Formula & Symmetry & Case & Theory & Remark & Result \\
\hline
C$_{18}$H$_{16}$BrFO$_2$ & P1, No. 1 & - & hybrid DFT (HSE06) & - & calculated smallest direct gap 4.92 eV; calculated band gap with SOC 4.85 eV \\
CrNi$_{14}$Sb & P4/mmm, No. 123 & - & DFT (r2SCAN) & - & volume per atom 11.2 Å3/atom \\
Sc$_6$Co$_2$NiPt$_3$ & I4mm, No. 107 & - & DFT (PBEsol) & - & near-Fermi-level density of states (DOS, window half-width ≈ 0.4 eV) 0.609 states/eV per atom; near-E$_F$ spin polarization 1.40 %; G$_{VRH}$ 47.07 GPa; Young's modulus (Voigt–Reuss–Hill average) 126.7 GPa; maximum zone-centre vibrational frequency of the computational cell 294.3 cm^-1; largest atomic spin magnetic moment 0.655 μ_B \\
pyrochlore Sc2Si2O7 & Fd-3m & interstitial Sc & r²SCAN with HSE06 band edges & further charges may be stable & free-to-bound emission linewidth at 300 K (hole capture in charge state +2) 0.59 eV \\
Sc$_4$GaSnN$_2$ & P$\bar{6}$m2, No. 187 & - & DFT (r2SCAN) & - & interband part of Im ε(ω) at a photon energy of 0.5 eV 35; interband part of Im ε(ω) at a photon energy of 0.75 eV 27; interband part of Im ε(ω) at a photon energy of 1 eV 27; interband part of Im ε(ω) at a photon energy of 1.25 eV 31; interband part of Im ε(ω) at a photon energy of 1.5 eV 18; interband part of Im ε(ω) at a photon energy of 2 eV 14 \\
ordered Cs$_2$Ga$_{0.5}$Al$_{0.5}$Bi$_2$ & Pnma, No. 62 & temperature: 300 & Boltzmann equation in PET-MAD, on a structure that the potential relaxed and DFT didn't & - & relative coherence contribution to the lattice thermal conductivity at 300 K (BTE, machine-learned potential) 26.50 %; MLIP-BTE ratio of four-phonon to total scattering for heat-conducting modes at T = 300 K 9.2 %; cutoff MFP giving half of the total lattice thermal conductivity at 300 K by the BTE with a machine-learned force field 14.6 nm; aa component of the lattice thermal conductivity tensor at 300 K (phonon Boltzmann equation, ML interatomic potential) 0.25 W/(m K); b-axis lattice thermal conductivity at 300 K (machine-learned interatomic potential, phonon BTE) 0.27 W/(m K); c-axis lattice thermal conductivity at 300 K from the Boltzmann transport equation with a machine-learned potential 0.22 W/(m K) \\
C$_{24}$H$_{22}$Br$_6$N$_4$O$_2$Pt & P$\bar{1}$, No. 2 & - & r²SCAN+rVV10 & - & C 2p PDOS per atom integrated over occupied states 2.7; DOS-weighted average of E − E$_{VBM}$ over occupied C 2p states -5.05 eV; O 2p PDOS per atom integrated over occupied states 5.0; DOS-weighted average of E − E$_{VBM}$ over occupied O 2p states -3.84 eV; Br 4p PDOS per atom integrated over occupied states 5.4; DOS-weighted average of E − E$_{VBM}$ over occupied Br 4p states -1.14 eV \\
C$_{26}$H$_{28}$CoN$_4$O$_{12}$ & P$\bar{1}$, No. 2 & - & r²SCAN+rVV10 & - & N 2p PDOS per atom integrated over occupied states 3.3; DOS-weighted average of E − E$_{VBM}$ over occupied N 2p states -6.02 eV; H 1s PDOS per atom integrated over occupied states 0.6; DOS-weighted average of E − E$_{VBM}$ over occupied H 1s states -7.17 eV; Co 3d PDOS per atom integrated over occupied states 7.2; DOS-weighted average of E − E$_{VBM}$ over occupied Co 3d states -1.75 eV \\